crystal, space group, case, method, result
CaCrLaO6Ti, Pc, -, "harmonic phonons (r2SCAN+U, with PBEsol+U's Born charges)", "ω_upper/ω_lower of the lowest-lying phonon gap (r2SCAN+U, 1 if none) 1.09; zero-point energy (r2SCAN+U) 64.4 meV/atom; vibrational entropy at 298 K (r2SCAN+U) 190 J/(mol K); harmonic isochoric heat capacity at 298 K from r2SCAN with a Hubbard U correction 194 J/(mol K)"
Dy2NiSb4, P-4m2, -, "r2SCAN+rVV10, quasi-harmonic to first order, at constant pressure, with the electrons' part, if any", r2SCAN isobaric heat capacity at room temperature 173.6 J/(mol K)
CGaHf3, Cmcm, -, r2SCAN meta-GGA, ΔE_hull 0.0 meV/atom; E_coh 6.68 eV atom⁻¹; density of states at the Fermi energy 0.47 per eV per atom; unenhanced Sommerfeld coefficient γ 5.50 mJ/(mol K²); volumetric mass density 12.09 g cm⁻³; energy of formation including the spin-orbit interaction -0.773 eV atom⁻¹
CCu2ScW, C2/m, -, "PET-MAD, harmonic, on a structure that the potential relaxed and DFT didn't", "MLIP zero-point energy E_ZPE 47.5 meV/atom; S_vib (298 K, MLIP) 132.5 J/(mol K)"
Fe4Ga4Y3 (001), I-43m, 3.6 Å thick layer, PBEsol+DMFT, Sommerfeld coefficient 385.1 mJ/(mol K²)
BaCaMnTe3, Pnma, -, r2SCAN+rVV10, molar heat capacity at constant volume at 50 K 79.8 J/(mol K); molar heat capacity at constant volume at 100 K 121.8 J/(mol K); molar heat capacity at constant volume at 200 K 141.6 J/(mol K); molar heat capacity at constant volume at 298 K 145.8 J/(mol K); molar heat capacity at constant volume at 600 K 148.8 J/(mol K); molar heat capacity at constant volume at 1000 K 149.4 J/(mol K)
N2PrTi, Pmmn, -, "r2SCAN, harmonic", "upper bound over lower bound of the lowest forbidden phonon frequency range (DFT-r2SCAN, 1 if there is none) 1.04; r2SCAN ZPE 60.2 meV/atom; entropy of lattice vibrations at 298 K at the r2SCAN level 83.6 J/(mol K)"
Ga2LaPd2, P4/nmm, -, r2SCAN meta-GGA, vibrational entropy S_vib at T = 50 K 35.5 J/(mol K); vibrational entropy S_vib at T = 100 K 88.5 J/(mol K); vibrational entropy S_vib at T = 200 K 162.5 J/(mol K); vibrational entropy S_vib at T = 298 K 210.0 J/(mol K); vibrational entropy S_vib at T = 600 K 295.5 J/(mol K); vibrational entropy S_vib at T = 1000 K 359.0 J/(mol K)
Pd3Au2Ga8, Cmmm, -, r2SCAN meta-GGA, ΔE_hull 56 meV/atom; E_coh 3.58 eV atom⁻¹; density of states at the Fermi energy 0.29 per eV per atom; unenhanced Sommerfeld coefficient γ 8.7 mJ/(mol K²); volumetric mass density 9.38 g cm⁻³; energy of formation including the spin-orbit interaction -0.364 eV atom⁻¹
CoFeLa, Imma, -, PBEsol+DMFT, Sommerfeld coefficient 73.71 mJ/(mol K²)
Au7Ca3Ge2Sn2, Imm2, -, r2SCAN meta-GGA, ΔE_hull 11 meV/atom; E_coh 3.72 eV atom⁻¹; density of states at the Fermi energy 0.34 per eV per atom; unenhanced Sommerfeld coefficient γ 11.3 mJ/(mol K²); volumetric mass density 10.57 g cm⁻³; energy of formation including the spin-orbit interaction -0.555 eV atom⁻¹
InIrY4, F-43m, -, r2SCAN meta-GGA, molar heat capacity at constant volume at 50 K 69.6 J/(mol K); molar heat capacity at constant volume at 100 K 118.8 J/(mol K); molar heat capacity at constant volume at 200 K 141.0 J/(mol K); molar heat capacity at constant volume at 298 K 145.8 J/(mol K); molar heat capacity at constant volume at 600 K 148.8 J/(mol K); molar heat capacity at constant volume at 1000 K 149.4 J/(mol K)